Bi3SbV4O16 [P2]
functional: HSE06
unit cell volume: 322.0 Å³
number of formula units Z: 1

Hf2TiSnC4 [P3m1]
functional: r2SCAN
cell volume V (Z = 1): 121.0 Å³

NaCl-type NpP
functional: PBEsol
volume of the conventional unit cell (8 atoms): 168.5 Å³

LaYMn2Co2Sb4 [C222]
functional: PBEsol
cell volume: 403.2 Å³
number of atoms in the cell: 20